crystal	space group	system	theory	result
Ba4SeS3	Cmmm	native selenium interstitial, at the allowed chemical potentials that minimize its formation energy	r²SCAN+rVV10 with HSE06 band edges	energy of formation for net charge +2 with the electron chemical potential at the VBM 0.29 eV; energy of formation for net charge 0 with the electron chemical potential at the VBM 1.66 eV; energy of formation for net charge -1 with the electron chemical potential at the VBM 4.60 eV
HfZr3Co2	Fmm2	-	DFT-r2SCAN	elastic tensor component C11 179 GPa; elastic tensor component C12 60.0 GPa; elastic tensor component C13 63.5 GPa; elastic tensor component C22 192 GPa; elastic tensor component C23 113 GPa; elastic tensor component C33 195 GPa
C18H30Cl2O2P2PtS2	P-1	-	r²SCAN+rVV10	platinum 5d occupation number per atom 8.8; barycentre of the filled part of the Pt 5d band referenced to the valence band edge Ev -2.09 eV; hydrogen 1s occupation number per atom 0.6; barycentre of the filled part of the H 1s band referenced to the valence band edge Ev -4.93 eV; carbon 2p occupation number per atom 3.0; barycentre of the filled part of the C 2p band referenced to the valence band edge Ev -4.56 eV
Sr4InP	C2/c	-	DFT-r2SCAN	atomic volume 38.0 Å³ per atom